Q: What does DFT (r2SCAN) give for N incorporated on the S sublattice (N_S) (site 3 of 3) in Ca₆S₅ (space group C2/m) (1 out of 15)?
A: The length of lattice vector a is 6.920 angstrom, the lattice parameter b is 11.97 angstrom, the c-axis lattice parameter is 6.902 angstrom, the avg. dopant–NN distance (6 neighbors) is 2.548 angstrom and the relative variation of the volume per atom is -1.926 %.

As measured, unstrained Cu2HgSnSe4 (tetragonal, I-42m) has a = 5.814 Å and a density of 6.45 g/cm³.
Q: What does DFT (r2SCAN) give for stannite Cu₂HgSnSe₄ (-2% biaxial strain parallel to (001))?
A: The length of lattice vector a is 5.751 angstrom, the c-axis lattice parameter is 11.79 angstrom, the density is 6.492 g cm⁻³, the mean nearest-neighbor separation is 2.461 angstrom, the shortest Cu nearest-neighbour distance is 2.406 angstrom and the maximum first-shell bond length around copper is 2.406 angstrom.